{"formula": "B5N3PAs", "sg": "Imm2", "xc": "GW (G0W0@HSE06)", "calculated smallest direct gap [eV]": 1.607}
{"formula": "ErZnGa", "sg": "P6₃mc, No. 186", "xc": "r²SCAN", "states at the Fermi level per eV per atom of its element (Er 5d)": 0.22, "states at the Fermi level per eV per atom of its element (Zn 3d)": 0.007, "states at the Fermi level per eV per atom of its element (Ga 4s)": 0.002, "states at the Fermi level per eV per atom of its element (Ga 4p)": 0.092}
{"formula": "SrNi₂Sb₂", "sg": "P4/nmm, No. 129", "xc": "r²SCAN", "width of hyperbolic range [eV]": 0.00, "mean interband ε2 from 800 to 2500 nm": 26}
{"formula": "Ag₂Au₈Bi", "sg": "C2/m, No. 12", "xc": "r²SCAN", "states at Fermi level with spin-orbit coupling [per eV per atom]": 0.25}